{"formula": "Sn4As", "sg": "R-3m", "xc": "DFT-r2SCAN", "volume of the conventional unit cell (hexagonal axes) [Å³]": 404.8, "number of atoms in the cell": 15}
{"formula": "Y3Ag2Al", "sg": "C2/m", "xc": "HISS", "volume of the conventional unit cell [Å³]": 290.5, "number of atoms in the cell": 12}